Calculated properties

## YRu2Ge2 (100) (#139), 4.2 Å slab
PBEsol+DMFT results
electronic heat capacity coefficient γ: 22.970 mJ/(mol K²)

## SnSi3O8 (#12)
PET-OMAD-S (machine-learned potential) results
lowest optical phonon at the zone centre (negative if imaginary): 173.2 cm⁻¹
mean linear thermal expansion coefficient at 300 K: 4.636 10⁻⁶/K
mean Grüneisen parameter at 300 K: 1.198
heat capacity at constant pressure at 300 K: 188.6 J/(mol K)
entropy at 298.15 K: 133.3 J/(mol K)

## Ti5IrZn2 (#139)
r2SCAN results
energy above hull: 40 meV/atom
cohesive energy: 4.58 eV/atom
states at Fermi level: 0.62 per eV per atom
unenhanced Sommerfeld coefficient: 11.60 mJ/(mol K²)
density: 7.53 g/cm³
formation energy with spin-orbit coupling: -0.401 eV/atom

## W2MoSnC4 (#156)
PBEsol+DMFT results
electronic heat capacity coefficient γ: 6.296 mJ/(mol K²)

## CsCl-type LaMg
r2SCAN results
vibrational entropy (50 K): 14.6 J/(mol K)
vibrational entropy (100 K): 35.4 J/(mol K)
vibrational entropy (200 K): 64.8 J/(mol K)
vibrational entropy (298 K): 83.6 J/(mol K)
vibrational entropy (600 K): 117.8 J/(mol K)
vibrational entropy (1000 K): 143.0 J/(mol K)
observed: standard entropy = 22.35 cal/(mol K) (298 K)

## V5Sb4 (110) (#87), 6.9 Å slab
PBEsol+DMFT results
electronic heat capacity coefficient γ: 21.834 mJ/(mol K²)

## Ti2Ta2C3 (#12)
PBEsol+DMFT results
electronic heat capacity coefficient γ: 4.480 mJ/(mol K²)

## MgCd3Se2Te2 (#35)
r2SCAN results
lowest optical phonon at the zone centre (negative if imaginary): 37.42 cm⁻¹
mean linear thermal expansion coefficient at 300 K: 4.970 10⁻⁶/K
mean Grüneisen parameter at 300 K: 0.529
heat capacity at constant pressure at 300 K: 192.32 J/(mol K)
entropy at 298.15 K: 344.08 J/(mol K)

## cupromolybdite (Cu3Mo2O9)
r2SCAN results
vibrational entropy (50 K): 31 J/(mol K)
vibrational entropy (100 K): 97 J/(mol K)
vibrational entropy (200 K): 218 J/(mol K)
vibrational entropy (298 K): 316 J/(mol K)
vibrational entropy (600 K): 522 J/(mol K)
vibrational entropy (1000 K): 692 J/(mol K)

## AgCuGa2Se4 (#82)
r2SCAN results
vibrational entropy (50 K): 48.8 J/(mol K)
vibrational entropy (100 K): 122.4 J/(mol K)
vibrational entropy (200 K): 233.6 J/(mol K)
vibrational entropy (298 K): 308.0 J/(mol K)
vibrational entropy (600 K): 443.2 J/(mol K)
vibrational entropy (1000 K): 544.8 J/(mol K)

## Ba3SrO4 (Pm-3m), temperature: 300
self-consistent phonons (a learned potential corrected by r2SCAN, on DFT's structure as the potential relaxed it when warm) results
vibrational free energy at 300 K by SCPH in a potential corrected to r2SCAN: -25.0 meV per atom
vibrational entropy at 300 K by SCPH in a potential corrected to r2SCAN: 272.0 J/(mol K)
temperature from which it is stable by SCPH in a potential corrected to r2SCAN: 60 K
anharmonicity σ, without zero-point motion, at 300 K by SCPH in a potential corrected to r2SCAN: 0.36

## Sr3GaSn2 (Pnma)
r2SCAN results
energy above hull: 61 meV/atom
cohesive energy: 3.13 eV/atom
states at Fermi level: 0.52 per eV per atom
unenhanced Sommerfeld coefficient: 7.26 mJ/(mol K²)
density: 4.63 g/cm³
formation energy with spin-orbit coupling: -0.680 eV/atom

## Sc12Co6Sb (#204)
r2SCAN results
energy above hull: 42 meV/atom
cohesive energy: 4.46 eV/atom
states at Fermi level: 0.50 per eV per atom
unenhanced Sommerfeld coefficient: 22.4 mJ/(mol K²)
density: 4.65 g/cm³
formation energy with spin-orbit coupling: -0.290 eV/atom

## La2NiN2 (#139)
r2SCAN results
energy above hull: 0.0 meV/atom
cohesive energy: 5.67 eV/atom
states at Fermi level: 0.18 per eV per atom
unenhanced Sommerfeld coefficient: 2.10 mJ/(mol K²)
density: 7.11 g/cm³

## CoPt6In (#123), under biaxial strain of -0.5% in the (001) plane
PBEsol+DMFT results
remark: not the ground state
electronic heat capacity coefficient γ: 53.888 mJ/(mol K²)

## Ti2PSe2 (#166)
PBEsol+DMFT results
electronic heat capacity coefficient γ: 5.705 mJ/(mol K²)

## CoRu3 (#194)
r2SCAN results
energy above hull: 128 meV/atom
cohesive energy: 5.78 eV/atom
states at Fermi level: 0.99 per eV per atom
unenhanced Sommerfeld coefficient: 9.36 mJ/(mol K²)
density: 11.77 g/cm³

## Cu2Au5Zn (I4/mmm)
r2SCAN results
energy above hull: 37 meV/atom
cohesive energy: 3.36 eV/atom
states at Fermi level: 0.29 per eV per atom
unenhanced Sommerfeld coefficient: 5.44 mJ/(mol K²)
density: 15.56 g/cm³
formation energy with spin-orbit coupling: -0.076 eV/atom

## B2 PdCu
r2SCAN results
isochoric heat capacity (50 K): 15.4 J/(mol K)
isochoric heat capacity (100 K): 33.4 J/(mol K)
isochoric heat capacity (200 K): 44.6 J/(mol K)
isochoric heat capacity (298 K): 47.4 J/(mol K)
isochoric heat capacity (600 K): 49.2 J/(mol K)
isochoric heat capacity (1000 K): 49.6 J/(mol K)

## amorphous C74H26 at 1.792 g/cm³
r2SCAN+rVV10 results
remark: a learned potential made the glass
vibrational entropy at 300 K: 0.710 k_B per atom
zero-point energy: 200 meV/atom

## Ni7Cu3 (C2/m)
PBEsol+DMFT results
electronic heat capacity coefficient γ: 113.6 mJ/(mol K²)

## BaMg2F6 (P4/mmm)
r2SCAN results
isochoric heat capacity (50 K): 32.4 J/(mol K)
isochoric heat capacity (100 K): 91.8 J/(mol K)
isochoric heat capacity (200 K): 162.9 J/(mol K)
isochoric heat capacity (298 K): 191.7 J/(mol K)
isochoric heat capacity (600 K): 215.1 J/(mol K)
isochoric heat capacity (1000 K): 221.4 J/(mol K)

## FeIrGa (P-62m)
r2SCAN results
energy above hull: 83 meV/atom
cohesive energy: 5.15 eV/atom
states at Fermi level: 0.36 per eV per atom
unenhanced Sommerfeld coefficient: 2.58 mJ/(mol K²)
density: 12.56 g/cm³
formation energy with spin-orbit coupling: -0.267 eV/atom

## Fe3Ni2Ir4 (#12)
r2SCAN results
energy above hull: 102 meV/atom
cohesive energy: 5.80 eV/atom
states at Fermi level: 0.84 per eV per atom
unenhanced Sommerfeld coefficient: 17.82 mJ/(mol K²)
density: 15.14 g/cm³
formation energy with spin-orbit coupling: -0.051 eV/atom

## Cs3P6N11 (#213)
r2SCAN results
isochoric heat capacity (50 K): 66 J/(mol K)
isochoric heat capacity (100 K): 122 J/(mol K)
isochoric heat capacity (200 K): 222 J/(mol K)
isochoric heat capacity (298 K): 298 J/(mol K)
isochoric heat capacity (600 K): 418 J/(mol K)
isochoric heat capacity (1000 K): 466 J/(mol K)

## Be2Cd2SeTe3 (Fmm2)
PET-OMAD-S (machine-learned potential) results
lowest optical phonon at the zone centre (negative if imaginary): 60.22 cm⁻¹
mean linear thermal expansion coefficient at 300 K: 7.529 10⁻⁶/K
mean Grüneisen parameter at 300 K: 0.801
heat capacity at constant pressure at 300 K: 182.80 J/(mol K)
entropy at 298.15 K: 288.96 J/(mol K)

## Sr2Ca6IrPt (#225)
r2SCAN results
energy above hull: 52 meV/atom
cohesive energy: 3.23 eV/atom
states at Fermi level: 0.69 per eV per atom
unenhanced Sommerfeld coefficient: 16.2 mJ/(mol K²)
density: 3.63 g/cm³
formation energy with spin-orbit coupling: -0.317 eV/atom

## BaMg2V2O8 (#148)
r2SCAN results
isochoric heat capacity (50 K): 36 J/(mol K)
isochoric heat capacity (100 K): 99 J/(mol K)
isochoric heat capacity (200 K): 188 J/(mol K)
isochoric heat capacity (298 K): 238 J/(mol K)
isochoric heat capacity (600 K): 295 J/(mol K)
isochoric heat capacity (1000 K): 312 J/(mol K)

## BaPd2SnSe4 (#121)
r2SCAN+rVV10 results
energy above hull: 113 meV/atom
cohesive energy: 4.01 eV/atom
states at Fermi level: 0.19 per eV per atom
unenhanced Sommerfeld coefficient: 3.60 mJ/(mol K²)
density: 6.39 g/cm³
formation energy with spin-orbit coupling: -0.834 eV/atom

## Ca8In2Bi (#71)
r2SCAN results
energy above hull: 111 meV/atom
cohesive energy: 2.58 eV/atom
states at Fermi level: 0.51 per eV per atom
unenhanced Sommerfeld coefficient: 13.3 mJ/(mol K²)
density: 3.46 g/cm³
formation energy with spin-orbit coupling: -0.418 eV/atom

## NbCo4Al5 (#123)
r2SCAN results
energy above hull: 16 meV/atom
cohesive energy: 4.83 eV/atom
states at Fermi level: 0.32 per eV per atom
unenhanced Sommerfeld coefficient: 7.6 mJ/(mol K²)
density: 6.20 g/cm³

## MgCr4O8 (#166)
r2SCAN+U results
energy above hull: 98 meV/atom
states at Fermi level: 0.14 per eV per atom
unenhanced Sommerfeld coefficient: 4.2 mJ/(mol K²)
density: 4.17 g/cm³